Simulation summary

Crystal & Space group & System & Method & Remark & Result & lab value \\
\hline
monoclinic Ag$_2$Al$_2$TeSe$_3$ & C2, monoclinic & - & r2SCAN and r2SCAN+rVV10 & - & largest ω$_{LO}$ among the polar modes 382 1/cm & - \\
PbGa2UCl8 & P2/m & - & r2SCAN+rVV10 & - & μ_0M_s 0.064 T & - \\
monoclinic Cs$_2$Ac$_2$ZrSe$_6$ & C2/m, monoclinic & niobium substitutional on zirconium (Nb$_\text{Zr}$) & r2SCAN+rVV10 with HSE06 band edges & - & unpaired-spin count for q = +1 0.00; unpaired-spin count for q = 0 1; unpaired-spin count for q = -1 2; unpaired-spin count for q = -2 3 & - \\
I-42d CdGeAs2(110) on P63/mmc MoS2(0001) & - & - & r2SCAN+rVV10 with HSE06 band edges & - & valence band offset ΔE$_v$ (positive if lower in the substrate) 0.48 eV; conduction band offset ΔE$_c$ (positive if lower in the substrate) -0.51 eV & - \\
orthorhombic K$_4$BaCu$_6$O$_{12}$ & Cmmm, orthorhombic & - & r2SCAN+U & - & bulk modulus 50 GPa & - \\
cubic ordered ZnSe$_{0.25}$S$_{0.75}$ & P-43m, cubic & - & DFT-r2SCAN & - & ε$_s$ 8.8 & - \\
monoclinic Ca$_4$Si$_2$O$_7$F$_2$ & P2$_1$/c, monoclinic & - & r2SCAN shifted to the HSE06 gap & - & long-wavelength refractive index 1.61; ion-clamped dielectric constant 2.59; index of refraction n for 589 nm light 1.62; long-wavelength birefringence 0.009; 589 nm birefringence 0.010; ν$_d$ 67 & refractive index = 1.595 (cuspidine, at 589 nm, single listed index) \\
monoclinic SrCaSn$_2$Te$_4$ & P2/m, monoclinic & temperature: 300 K & r2SCAN+rVV10 & - & cubic anharmonicity of the forces at classical thermal amplitudes as a percentage of the harmonic term 23; four-phonon share of heat-carrying phonon scattering in per cent 22; tunnelling contribution as a percentage of thermal conductivity 16 & - \\
rhombohedral ordered ZnSe$_{0.8}$S$_{0.2}$ & R3m, rhombohedral & - & DFT-r2SCAN & - & maximum phonon frequency 329 1/cm; highest zone-center longitudinal optical phonon frequency 329 1/cm; centroid of the phonon DOS 165 1/cm; Debye temperature θ$_D$ from the average phonon frequency 317 K; largest phonon band gap 0 1/cm; zero-point energy (ZPE) 30.7 meV atom⁻¹ & - \\
CaIn2P2 & P63/mmc & holes & r2SCAN + SOC & The undoped crystal's own electrons and holes change the coefficient by 10 μV/K or more up to 10¹⁸ per cm³ at 900 K, and the second set's often at heavier doping and lower temperature too. Those values hang on the gap, and on giving electrons and holes the same relaxation time. r2SCAN usually makes a gap too narrow & thermopower at 600 K for a doping level of 1e+18 cm⁻³ 447 μV/K; thermopower at 600 K for a doping level of 1e+19 cm⁻³ 254 μV/K; thermopower at 600 K for a doping level of 1e+20 cm⁻³ 93 μV/K & - \\
hexagonal Hf$_2$TiMo$_3$C$_6$ & P6$_3$/mcm, hexagonal & - & DFT-r2SCAN & - & formation energy -0.62 eV per atom & - \\
tetragonal SrCaPbCl$_6$ & P4$_2$nm, tetragonal & - & r2SCAN+rVV10 & - & in-plane (ab) electron effective mass 3.2 m0; electron effective mass along the c axis 25 m0 & - \\
monoclinic Ba$_2$Sr$_2$SiGeS$_8$ & Pm, monoclinic & - & PET-OMAD-S+D3(BJ) (machine-learned potential) & - & lowest ω$_{opt}$(Γ) (< 0 if imaginary) 24.34 1/cm & - \\
rhombohedral CaMnO$_2$ & R-3m, rhombohedral & - & r2SCAN+U & - & G-modulus 66.5 GPa; Young modulus 172 GPa; Poisson ratio 0.29; theoretical density 4.30 g/cm3; hydrostatic bulk modulus 136 GPa; elastic anisotropy index Aᵁ 0.29 & - \\
orthorhombic BaFe$_2$Se$_3$ & Pnma, orthorhombic & - & rev-vdW-DF2 & - & formation energy -0.87 eV per atom & - \\
pseudobrookite MgTi$_2$O$_5$ & - & - & rev-vdW-DF2 & - & shear modulus (isotropic average) 73.2 GPa; effective isotropic Young modulus Y 192 GPa; Poisson's ratio of a randomly oriented polycrystal 0.309; C$_{11}$ 312 GPa; C$_{12}$ 150 GPa; C$_{13}$ 106 GPa & Young's modulus = 250 GPa (298 K) \\
rhombohedral BaMn(SeO$_4$)$_2$ & R-3, rhombohedral & temperature: 600 K & r2SCAN+U & - & 50% quantile of the κ$_L$-weighted phonon frequency distribution for a 100 nm grain size 54 1/cm; 90% quantile of the κ$_L$-weighted phonon frequency distribution for a 100 nm grain size 173 1/cm & - \\
orthorhombic SiH$_3$Br & Cmc2$_1$, orthorhombic & - & PBE0 & - & calculated E$_{gap}$ 6.83 eV & - \\
orthorhombic ordered AgTe$_{0.5}$S$_{0.5}$ & Cmc2$_1$, orthorhombic & (100) face, 11.1-Å-thick slab & SG4 & - & surface ionisation energy 4.69 eV & - \\
orthorhombic KBi(SO$_4$)Cl$_2$ & P2$_1$2$_1$2$_1$, orthorhombic & - & r2SCAN shifted to the HSE06 gap + SOC & - & refractive index along the a axis at 589 nm 1.81; refractive index n$_b$ at 589 nm 1.86; c-axis refractive index at 589 nm 1.89 & - \\
ilmenite-type LiAsO$_3$ & - & - & diffusion Monte Carlo on cohesion (with LDA's fixed nodes, against r2SCAN) & - & change in cohesive energy on going from DFT to diffusion QMC 0.06 eV per atom & - \\
α-NiS & P6$_3$/mmc, hexagonal & - & r2SCAN linear response, Monte Carlo & - & Néel point calculated by the linear-response method 672 K & Néel temperature = -9 °C, or 264 K (hexagonal, approximate, at nonmetal-metal transition, on heating) \\
monoclinic CoFeSe$_4$ & P2/m, monoclinic & - & r2SCAN+rVV10 & - & single-crystal elastic constant C44 37.1 GPa; single-crystal elastic constant C55 13.1 GPa; single-crystal elastic constant C66 14.7 GPa; single-crystal elastic constant C15 -2.8 GPa; single-crystal elastic constant C25 -7.5 GPa; single-crystal elastic constant C35 8.5 GPa & - \\
4H-SiC & - & strontium substitutional on carbon (Sr$_\text{C}$), 2a (0, 0, 0.19), allowed μ$_i$ giving the lowest defect ΔH$_f$ & r2SCAN with HSE06 band edges & further charges may be stable & formation energy at the VBM for charge state -2 19.50 eV & - \\
monoclinic Ag$_3$TlGa$_2$Se$_6$ & C2/m, monoclinic & - & DFT-r2SCAN & - & mean distance d$_{avg}$ of the 6 nearest atoms from the Tl site 2.925 Å & - \\
β-Ga2O3 & C2/m & Hf on Ga's site next to interstitial O & PBE0 & - & binding energy of the complex (> 0 is attractive) for Hf$_\text{Ga}^{•}$ + O$_\text{i}^{•}$ -> (Hf$_\text{Ga}$–O$_\text{i}$)$^{••}$ -0.18 eV; binding energy of the complex (> 0 is attractive) for Hf$_\text{Ga}^{•}$ + O$_\text{i}^{×}$ -> (Hf$_\text{Ga}$–O$_\text{i}$)$^{•}$ 0.38 eV; binding energy of the complex (> 0 is attractive) for Hf$_\text{Ga}^{•}$ + O$_\text{i}$′′ -> (Hf$_\text{Ga}$–O$_\text{i}$)′ 2.11 eV & - \\
AsTeCl & P3m1 & - & r2SCAN+rVV10 & - & E$_{hull}$ 0.0 meV atom⁻¹; E$_{coh}$ 2.70 eV per atom; theoretical density 4.93 g/cm3; E$_{form}$ (SOC) -0.405 eV per atom & - \\
orthorhombic Na$_2$HPO$_3$·5H$_2$O & Pmn2$_1$, orthorhombic & - & r2SCAN+rVV10 & - & vib. free energy (50 K) 191 meV atom⁻¹; vib. free energy (100 K) 190 meV atom⁻¹; vib. free energy (200 K) 183 meV atom⁻¹; vib. free energy (298 K) 171 meV atom⁻¹; vib. free energy (600 K) 110 meV atom⁻¹; vib. free energy (1000 K) -13 meV atom⁻¹ & - \\
orthorhombic ScPdP & Pnma, orthorhombic & - & DFT-r2SCAN & - & opaque-surface solar absorptance α$_{sol}$ 52 %; visible light transmittance of a 10 nm film 20 %; width of the hyperbolic region 0.00 eV; ⟨ε$_2$^inter⟩ (800–2500 nm) 14 & - \\
tetragonal Co$_4$Rh & I4/m, tetragonal & - & DFT-r2SCAN & - & logarithmic derivative of the magnetic moment with respect to volume 0.37; hydrostatic bulk modulus 213 GPa & - \\
orthorhombic V$_4$CrRh & Cmmm, orthorhombic & - & DFT-r2SCAN & - & hydrostatic bulk modulus 165 GPa & - \\
trigonal B$_3$PAsSb & P3m1, trigonal & biaxially strained by -0.75% in the (0001) plane & DFT-PBEsol & - & lowest ω$_{opt}$(Γ) (< 0 if imaginary) 102.1 1/cm; Tr(κ$_L$)/3 at 300 K 205.6 W/(m K); lattice thermal conductivity perpendicular to the c axis at 300 K 253.6 W/(m K); κ$_L$ along the c axis at 300 K 109.6 W/(m K); isotropic average of the lattice thermal conductivity tensor at 300 K in the absence of isotopic disorder 241.5 W/(m K) & - \\